- Ag₃Li [Pm-3m, no. 221]: PET-MAD-S 1.6 (machine-learned potential) min. optical phonon freq. at Γ (imag. as negative) 77.71 1/cm
- AlInSb₂ [R3m, no. 160], uniaxial strain ε = +1.6% along [11-20]: PBEsol min. optical phonon freq. at Γ (imag. as negative) 28.26 1/cm
- Zn₂Pt₂Ba [I4/mmm, no. 139], at 1 GPa: r²SCAN min. optical phonon freq. at Γ (imag. as negative) 63.46 1/cm
- Zn₂NbHf [Fm-3m, no. 225]: HSE06 min. optical phonon freq. at Γ (imag. as negative) 142.0 1/cm
- BSeCl [Amm2], +2% uniaxial strain along [010], other dimensions held: r2SCAN+D3(BJ) min. optical phonon freq. at Γ (imag. as negative) 59.59 1/cm
- Cu₄CdCaO₆ [Pmm2, no. 25], ε_biax = -1.5% in the (100) plane: r²SCAN min. optical phonon freq. at Γ (imag. as negative) 81.54 1/cm
- stibnite Sb2S3 [Pnma]: r2SCAN+D3(BJ) min. optical phonon freq. at Γ (imag. as negative) 23.87 1/cm
- Ti₂CaSrN₄ [P4mm, no. 99]: PBEsol min. optical phonon freq. at Γ (imag. as negative) 109.1 1/cm
- Zn₂TiSi [P4/mmm, no. 123], under biaxial strain of +2% in the (001) plane, other dimensions fixed: r²SCAN min. optical phonon freq. at Γ (imag. as negative) 147.3 1/cm
- Ga₃SeS [P2/m, no. 10]: r²SCAN min. optical phonon freq. at Γ (imag. as negative) 38.23 1/cm
- YLa₂O₃ [P-3m1, no. 164], ε_biax = +1.2% in the (0001) plane: r²SCAN min. optical phonon freq. at Γ (imag. as negative) 105.1 1/cm
- TiMoSeTe3 [P3m1]: r2SCAN+rVV10 min. optical phonon freq. at Γ (imag. as negative) 21.47 1/cm